DFT results

At the r2SCAN+rVV10 level, a monoclinic BiVO4(11-1)/CsN3(100) junction shows an ideal work of separation of 0.566 J m⁻², a shortest interatomic distance across the interface of 2.58 Å and an interfacial dipole of 0.444 eV. At the DFT-r2SCAN level, V6PdGe [Pm-3] shows an interband contribution to ε_2 at 3 eV of 19 and an interband contribution to ε_2 at 5 eV of 8.9. According to DFT-PBEsol, CaIn2Se4 [I422] (remark: without LO-TO splitting) has a maximum zone-center phonon frequency (no LO-TO splitting) of 243 cm⁻¹. At the DFT-r2SCAN level, Sr2CuIn [Amm2] shows an optical reflectivity R at 450 nm of 49 %, an optical reflectivity R at 550 nm of 54 %, an optical reflectivity R at 633 nm of 54 % and an optical reflectivity R at 650 nm of 56 %. According to DFT-HSE06, K2LiCrCl6 [P-3m1] has a maximum absolute site-projected moment within Cr spheres of 2.75 μ_B. According to DFT-r2SCAN, Pt2AgIn [P4/mmm] has a N_5d(E_F) of Pt in states/(eV·Pt atom) of 0.23, a N_4d(E_F) of Ag in states/(eV·Ag atom) of 0.060, a N_5s(E_F) of In in states/(eV·In atom) of 0.094 and a N_5p(E_F) of In in states/(eV·In atom) of 0.21. At the r2SCAN+U level, CsNaNpCl6 [P-31c] shows a 5p orbital population per Cs atom (occupied states) of 6.0, a barycentre of the filled part of the Cs 5p band referenced to the valence band edge E_v of -6.17 eV, a 6d orbital population per Np atom (occupied states) of 2.1, a 5f orbital population per Np atom (occupied states) of 3.8, a barycentre of the filled part of the Np 5f band referenced to the valence band edge E_v of -0.69 eV and a 3p orbital population per Cl atom (occupied states) of 5.5. According to DFT-r2SCAN, MgZnF4 [Pnc2] (remark: signs depend on the cell's orientation) has a d15 coefficient of -1.8 pC/N, a d24 coefficient of 2.6 pC/N, a d31 coefficient of -0.9 pC/N, a d32 coefficient of 1.7 pC/N and a d33 coefficient of -0.9 pC/N.